Calculated properties

Cu3SiS4 (I-42m) by phonons alone in r2SCAN, at 300 K -> mean free path of electrons at 300 K in r2SCAN 3.9 nm
CsAu2In2 (C2/m) by phonons alone in r2SCAN, at 300 K -> mean free path of electrons at 300 K in r2SCAN 6.3 nm
AgAuZn2 (Fm-3m) by phonons alone in r2SCAN, at 300 K -> mean free path of electrons at 300 K in r2SCAN 13.8 nm